We ran r2SCAN+rVV10 on RaSbO2Cl (Cmcm) and found that its formation energy per atom is -2.33 eV/atom.
We ran r2SCAN on Ca2PdAg (#225) and found that its formation energy per atom is -0.47 eV/atom.
We ran r2SCAN+rVV10 on RbCeScSe5 (#63) and found that its formation energy per atom is -1.68 eV/atom.
When Ag4Au4In (C2/m) is calculated with r2SCAN, the formation energy per atom is -0.08 eV/atom.
We ran PBEsol on Cu3Au7 (#123) and found that its formation energy per atom is -0.04 eV/atom.
We ran PET-OMat-S (machine-learned potential) on TiPtIn (P63/mmc) and found that its formation energy per atom is -0.56 eV/atom.
We ran r2SCAN+rVV10 on Fr2LiBr3 (#63) and found that its formation energy per atom is -1.90 eV/atom.
We ran r2SCAN+U on CaGe2VO6 (#15) and found that its formation energy per atom is -2.35 eV/atom.
We ran r2SCAN+rVV10 on GaAlN2 (#33) and found that its formation energy per atom is -1.19 eV/atom.
When Hf2TiO6 (#150) is calculated with r2SCAN, the formation energy per atom is -3.62 eV/atom.
We ran LDA on Hf4MnFe3 (#123) (remark: doubtful: it includes the strain energy of another functional's geometry) and found that its formation energy per atom is -0.33 eV/atom.
When Ba2Au5Sb2As (P-4m2) is calculated with vdW-DF3-opt2 (remark: doubtful: it includes the strain energy of another functional's geometry), the formation energy per atom is -0.49 eV/atom.